{"formula": "ScNi5Si2", "sg": "Immm, no. 71", "xc": "r2SCAN", "ε_2 at 0.5 eV excluding the intraband (Drude) term": 66, "ε_2 at 0.75 eV excluding the intraband (Drude) term": 61, "ε_2 at 1 eV excluding the intraband (Drude) term": 43, "ε_2 at 1.25 eV excluding the intraband (Drude) term": 41, "ε_2 at 1.5 eV excluding the intraband (Drude) term": 30, "ε_2 at 2 eV excluding the intraband (Drude) term": 19}
{"formula": "TlReF6", "sg": "C2/m, no. 12", "xc": "r2SCAN", "Curie temp. [K]": 6.1, "mean-field transition temperature T_MF [K]": 8.5, "Weiss constant θ [K]": 8.5, "magnon energy bandwidth [meV]": 4.4, "spin-wave stiffness [meV Å²]": 9.7, "exchange stiffness coefficient [pJ/m]": 0.06}
{"formula": "As2SO2", "sg": "C2", "xc": "GLLB-SC", "conduction-band effective mass [mₑ]": 0.92}
{"formula": "ScCoGe", "sg": "Pnma", "xc": "r2SCAN", "mean atomic volume [Å^3/atom]": 15.4}